Fe₂RaSe₄ [I4/m] by r2SCAN + SOC → magnetocrystalline anisotropy (MCA) -0.15 meV per magnetic atom
ZnRuCr [I4mm] by r2SCAN + SOC → magnetocrystalline anisotropy (MCA) 0.15 meV per magnetic atom